First-principles data

r²SCAN with HSE06 band edges predicts that a missing Br atom (VBr) in K2OHBr (P2_1/m, monoclinic) has a (+1/0) thermodynamic transition level above the valence band edge of 3.95 eV and a (+1/0) thermodynamic transition level below the conduction band edge of 1.22 eV.

r2SCAN predicts that Cu3RuZr4 (P4/mmm, tetragonal) has an orbital-resolved DOS at E_F for Zr 4d (eV⁻¹ per Zr atom) of 1.35, an orbital-resolved DOS at E_F for Ru 4d (eV⁻¹ per Ru atom) of 0.33 and an orbital-resolved DOS at E_F for Cu 3d (eV⁻¹ per Cu atom) of 0.24.

r²SCAN+rVV10 predicts that Y4SeS5 (Immm) has a single-crystal elastic constant C44 of 22.9 GPa, a single-crystal elastic constant C55 of 32.9 GPa and a single-crystal elastic constant C66 of 54.3 GPa.

HSE06 + spin-orbit coupling predicts that Al3AsTe3 (Cm, monoclinic) has an undoped Seebeck coefficient along the best-conducting direction at 600 K of 305 μV/K, an undoped Seebeck coefficient along the best-conducting direction at 900 K of 161 μV/K, an undoped Seebeck coefficient along the second-best conducting direction at 600 K of -872 μV/K, an undoped Seebeck coefficient along the second-best conducting direction at 900 K of -660 μV/K, a thermoelectric power of the undoped crystal along its least conducting principal axis at 600 K of -970 μV/K and a thermoelectric power of the undoped crystal along its least conducting principal axis at 900 K of -699 μV/K.

r2SCAN gives Sc3Ag4Zn4 (Immm) an electronic DOS at the Fermi energy of 0.57 per eV per atom.

MACE-MPA-0 (machine-learned potential) predicts that Pd6PtCoSi8 (Pm, monoclinic) has a heat of formation of -0.56 eV per atom.

HSE06 predicts that Cd2Ba5Sb4O2 (C2/m, monoclinic) has a calculated energy gap of 0.40 eV.

r²SCAN+rVV10 with HSE06 band edges gives the AlF3 (10-14) (R-3c)/GaAs (110) (F-43m) interface a VBO (film relative to the substrate) of -7.30 eV and a CBO (film relative to the substrate) of 2.14 eV.